formula & symmetry & theory & volume per atom [Å³/atom] \\
\hline
Rh₃PtB & C2/m & r²SCAN & 13.0 \\